According to r2SCAN with HSE06 band edges, a N vacancy in BaSi₂O₂N₂ (Pbcn) (growth conditions most conducive to defect formation) has a defect formation energy at the valence band maximum (q = +3) of -2.73 eV, a defect formation energy at the valence band maximum (q = +2) of -2.09 eV, a defect formation energy at the valence band maximum (q = +1) of 0.00 eV, a defect formation energy at the valence band maximum (q = 0) of 3.40 eV and a defect formation energy at the valence band maximum (q = -1) of 7.42 eV.

At the r²SCAN level, BaAuGa (P-6m2) shows a logarithmic volume derivative of the magnetic moment of 1.75 and a bulk modulus −V(∂P/∂V) of 45.5 GPa.

At the r²SCAN level, AlCuSeS (Cc) shows a Pugh's ductility index (B/G) of 2.29, a vl of 5.47 km/s, a transverse speed of sound of 2.88 km/s, an average elastic wave velocity vm of 3.22 km/s, a θ_Debye of 353 K and a κph,min of 0.85 W m⁻¹ K⁻¹.

According to r²SCAN, Mg₂SbS (R3̄m) has a density of states at the Fermi level with spin-orbit coupling of 0.24 per eV per atom.

At the r²SCAN level, the (0001) surface of WCoP2 (P63/mmc) (ending in Co over P and, on the other side, ending in P over W) shows an averaged surface energy E_surf of 2.54 J/m2 and an average isotropic surface stress (positive = tensile) of 2.7 N/m.

According to r2SCAN+rVV10 with HSE06 band edges, an In vacancy in InMg₂AgSe₄ (I4̄2m) (remark: further charges may be stable) has a zero-phonon line (ZPL) for hole capture at q = -1 of 1.20 eV, a dFC (hole capture, initial charge state -1) of 0.65 eV, an average phonon energy ⟨ħω⟩ for hole trapping at a defect of charge -1 of 5 meV, a lower bound on the electron–phonon coupling strength (Huang–Rhys S) for hole capture at defect charge -1 of 123.4, a ΔEb (classical, nonradiative hole capture, q = -1) of 0.12 eV and a PL peak position for radiative hole capture by the -1 charge state of 0.55 eV.

According to r²SCAN, Ca₂CO₃F₂ (Pbcn) has a centre of the most intense infrared absorption band of 1450 cm-1, a highest infrared intensity among the vibrational modes of 1138 km/mol, an infrared intensity sum of 4256 km/mol and a highest polar LO phonon frequency of 1569 cm-1.

At the r²SCAN level, Sr₃PbC₄O₁₂ (R32) shows an electron DOS effective mass of 16 m_e, an effective density of states in the conduction band at 300 K of 1.6e+21 per cm³, a ΔE to next CB of 0.04 eV, an effective mass of holes of 4.4 m_e, a density-of-states mass md* for holes of 3.9 m_e and a hole effective density of states (Nv) at 300 K of 1.9e+20 per cm³.

According to r²SCAN, magnesium indium oxide (P2₁/m) has a maximum zone-centre vibrational frequency of the computational cell of 688.1 cm-1.

At the r²SCAN level, Co₅Nb₄Sb₅ (I4̄) shows an E_above_hull of 0.0 meV/atom, a cohesive energy of 4.80 eV per atom, a density of 8.32 g cm⁻³ and a formation energy E_f calculated with spin–orbit coupling (SOC) of -0.364 eV per atom.

According to r2SCAN+rVV10, DyAgCsCl₅ (C2/c) has a formation energy of -2.11 eV per atom.

According to r²SCAN, a PtMgSi(001) slab (Pnma) (top layer Mg, then Si) has a WF of 3.62 eV.